Calculated properties

crystal; symmetry; theory; unit-cell volume (hexagonal axes) [Å³]; number of atoms in the cell
rhombohedral Ti3La4O12; R-3; DFT (PBEsol); 688.5; 57